Computed values

When LaNbO4 (fergusonite, C2/c) is measured, the linear thermal expansion coefficient is 15.3 10⁻⁶/K (298 to 773 K, undoped, on cooling in moist Ar, dilatometry). We ran PET-OMAD-S (machine-learned potential) on fergusonite LaNbO4 (C2/c) (at 12 GPa) and found that its lowest Γ-point phonon frequency excluding acoustic modes (imaginary reported as negative) is 87.07 cm-1, its average linear thermal expansion coefficient at 300 K is 4.215 ppm/K, its Grüneisen coefficient at a temperature of 300 K is 0.824, its constant-pressure heat capacity at 300 K is 116.88 J/(mol K) and its entropy at 298.15 K is 126.06 J/(mol K).
We ran r²SCAN, harmonic, at constant volume on half-Heusler HfCoSb (F-43m) (element: Sb) and found that its harmonic heat capacity CV at 298 K (r2SCAN) is 70.2 J/(mol K).
We ran PBEsol on Lu2ZrB6 (R-3m) and found that its average linear thermal expansion coefficient at 300 K is 5.537 ppm/K, its Grüneisen coefficient at a temperature of 300 K is 1.287, its constant-pressure heat capacity at 300 K is 154.98 J/(mol K) and its entropy at 298.15 K is 133.83 J/(mol K).
We ran a learned potential, quasi-harmonic to first order, at constant pressure, on a structure that the potential relaxed and DFT didn't on Ba2SrSi3O9 (P-1) and found that its MLIP-predicted specific heat at constant pressure at 300 K is 262 J/(mol K).
We ran PET-OMAD-S (machine-learned potential) on BaAgAs (P63/mmc) and found that its entropy at 298.15 K is 136.68 J/(mol K).
We ran a learned potential, harmonic, at constant volume, on a structure that the potential relaxed and DFT didn't on Cd3SnAs2Te2 (Pmc21) and found that its constant-volume heat capacity CV at 298 K (MLIP, harmonic approximation) is 192.0 J/(mol K).
We ran PBEsol on RuIr (P-6m2) and found that its entropy at 298.15 K is 62.52 J/(mol K).
When PaOF3 (Cc) is calculated with r²SCAN+rVV10, harmonic, the r2SCAN zero-point vibrational energy is 49.5 meV atom⁻¹, the S_vib(298 K, r2SCAN) is 122.0 J/(mol K) and the harmonic heat capacity CV at 298 K (r2SCAN) is 106.5 J/(mol K).